Calculated properties

| Crystal | Symmetry | Functional | Calculated blueshift of the absorption onset from the bandgap [eV] | Absorption threshold for vertical transitions at α = 10 μm⁻¹ [eV] | α_direct at λ = 589 nm [per μm] | Ideal solar cell efficiency for a 0.5 μm thick absorber with direct absorption only [%] |
|---|---|---|---|---|---|---|
| ZrHTeI | R3m | r2SCAN+rVV10 shifted to the HSE06 gap | 0.54 | 2.42 | 0.00 | 10.8 |
| SrMg2Bi2 | P-3m1 | r2SCAN+rVV10 shifted to the HSE06 gap | 0.10 | 2.24 | 7.0 | 29.5 |
| AcCrGeO6 | P-31c | r2SCAN+U shifted to the HSE06 gap | 0.07 | 2.64 | 0.00 | 13.6 |
| Cs4Pu3O10 | Amm2 | r2SCAN shifted to the HSE06 gap | 0.42 | 2.56 | 0.30 | 15.0 |
| Mg2BiBr | Cmcm | r2SCAN+rVV10 shifted to the HSE06 gap | 0.07 | 2.54 | 2.5 | 25.0 |
| Tl2SrNpBr8 | P2/m | r2SCAN+rVV10 shifted to the HSE06 gap | 0.14 | 4.79 | 0.44 | 17.4 |
| YMoB4 | Pbam | r2SCAN shifted to the HSE06 gap | 0.14 | 0.99 | 53 | 14.5 |
| Ba2SrCrN4 | Pmmn | r2SCAN shifted to the HSE06 gap | 0.55 | 2.86 | 0.14 | 12.9 |